NdTm3S6 (P21/m); r²SCAN; formation energy from the elements -2.42 eV atom⁻¹
Ti2MoSn (#63); r²SCAN; unscreened intraband plasma energy 2.08 eV; lowest of the three principal unscreened plasma energies 1.84 eV; first (lowest) plasmon energy 17.17 eV; solar-weighted absorptance of an optically thick sample 45 %; VLT (10 nm film) 17 %; width of the photon-energy range with hyperbolic dispersion 0.00 eV
ordered AuIn0.5Ga0.5 (#59); r²SCAN; theoretical density 11.75 g/cc; signed distance to the hull of all other phases (positive above) 14 meV per atom; cohesive energy 3.26 eV atom⁻¹; D(EF) 0.36 per eV per atom
YScPt (#189); r²SCAN; Y 4d partial density of states at the Fermi level per eV per Y atom 0.99; Sc 3d partial density of states at the Fermi level per eV per Sc atom 1.17; Pt 5d partial density of states at the Fermi level per eV per Pt atom 0.15
LuO(NO3) (Aem2); r²SCAN+rVV10; N–O nearest-neighbor distance 1.19 Å; Lu–O nearest-neighbor distance 2.17 Å
C16H16N6O12 (#2); r²SCAN+rVV10; C 2p orbital occupancy per atom 2.6; occupied C 2p band center relative to the valence band maximum -4.84 eV; H 1s orbital occupancy per atom 0.6; occupied H 1s band center relative to the valence band maximum -5.87 eV; O 2p orbital occupancy per atom 4.5; occupied O 2p band center relative to the valence band maximum -3.05 eV
Bi(0001) on WO3(001) (monoclinic tungsten trioxide structure); r²SCAN+rVV10 with HSE06 band edges; electron Schottky barrier 0.393 eV
MgHf2Rh4Sn (#166); r²SCAN; volume-normalized absorption cross section of a small nanosphere in water (400–700 nm) 14 μm²/μm³; volume-normalized absorption cross section of a small nanosphere in water (700–1350 nm) 5.9 μm²/μm³
Ce2VO2Se2 (#12); r²SCAN; O 2p orbital occupancy per atom 4.7; occupied O 2p band center relative to the valence band maximum -5.08 eV; Se 4p orbital occupancy per atom 4.7; occupied Se 4p band center relative to the valence band maximum -3.61 eV
NbRhSb (F-43m); r²SCAN (remark: has imaginary modes); most imaginary phonon frequency -28 1/cm; phonon cutoff frequency 209 1/cm
NaIO2F2 (Cmcm); r²SCAN; centre of the most intense infrared absorption band 808 1/cm; intensity of the strongest IR band 682 km/mol; sum of IR intensities 1979 km/mol; maximum polar LO phonon wavenumber 884 1/cm
BaNb2O6 (Pbam), holes; HSE06+SOC; Seebeck coefficient α for a doping density of 1e+18/cm³ at 600 K 759 μV K⁻¹; Seebeck coefficient α for a doping density of 1e+19/cm³ at 600 K 561 μV K⁻¹; Seebeck coefficient α for a doping density of 1e+20/cm³ at 600 K 364 μV K⁻¹; Seebeck coefficient α for a doping density of 1e+21/cm³ at 600 K 174 μV K⁻¹
Cs5Na13(BO3)6 (#1); r²SCAN; V/N 14.1 A^3/atom
monoclinic HfO2 (P21/c), Si on Hf's site next to Ti on Hf's site; HSE (remark: Si_Hf–Ti_Hf(-4) may not be converged; some electrons of Si_Hf(-2) may be the host's own); pairing energy (energy cost of separating the pair) for EF at the CBM -0.36 eV
CaCeNb2O8 (#5); r²SCAN; formation energy from the elements -3.26 eV atom⁻¹
MgGaF5 (#20), Si-on-Ga substitution, Δμ at the growth limit of lowest defect ΔHf; r²SCAN with HSE06 band edges (remark: further charges may be stable); defect formation energy of the +1 charge state for EF at the valence band edge -4.68 eV; defect formation energy of the 0 charge state for EF at the valence band edge 1.85 eV